| compound | space group | functional | result |
|---|---|---|---|
| SnPuLiCl6 | P-31c, trigonal | hybrid DFT (HSE06) | theoretical band gap 3.30 eV |
| Ge2Po2Te3 | R-3m, rhombohedral | HSE06, intrinsic part, bands filled at 300 K | spin Hall conductivity in HSE06 258 ħ/e S/cm; spin Hall conductivity in HSE06 with the spin along its own flow 50 ħ/e S/cm |